DFT results

Q: What does anisotropic Eliashberg theory in r²SCAN give for La2Rh3PdGe4 (P-4m2)?
A: The superconducting temperature by anisotropic Eliashberg theory in r2SCAN is 7.1 K.